First-principles data

DFT-r2SCAN predicts that the Mössbauer signal from 189Os nuclei in O₃OsPb (Fd-3m) has an isomer shift against a source of ¹⁸⁹Ir (Os) of 0.59 mm/s. DFT-r2SCAN predicts that the 189Os Mössbauer spectrum of Sc4OsHg3 (P4/mmm) has an isomer shift against a source of ¹⁸⁹Ir (Os) of -0.96 mm/s.